C5H8S2 (space group P2_1/c); r²SCAN+rVV10; ΔE_hull 181 meV/atom; E_coh 4.22 eV per atom; D_calc 1.52 g/cm³
Cs2SrPu2O7 (space group I4/mmm); DFT-r2SCAN; ΔE_hull 24 meV/atom; E_coh 5.27 eV per atom; D_calc 7.17 g/cm³
BiB4O6(OH)3 (space group P-1); r²SCAN+rVV10; ΔE_hull 15 meV/atom; E_coh 5.60 eV per atom; D_calc 3.91 g/cm³; formation energy E_f calculated with spin–orbit coupling (SOC) -2.022 eV per atom
Na2InMoF8 (space group Cmmm); r²SCAN+U; ΔE_hull 18 meV/atom; D_calc 4.00 g/cm³
Y9AlSi3S21 (space group R3); DFT-r2SCAN; ΔE_hull 0.0 meV/atom; E_coh 5.33 eV per atom; D_calc 3.68 g/cm³
KEuPO4 (space group Pnma); DFT-r2SCAN; ΔE_hull 0.0 meV/atom; E_coh 5.40 eV per atom; D_calc 4.85 g/cm³
Ca2MnNbO6 (space group P2_1/m); r²SCAN+U; ΔE_hull 14 meV/atom; D_calc 4.57 g/cm³
Cs2KNbPo4 (space group I-42m); r²SCAN+rVV10; ΔE_hull 31 meV/atom; E_coh 3.12 eV per atom; D_calc 5.59 g/cm³; formation energy E_f calculated with spin–orbit coupling (SOC) -0.670 eV per atom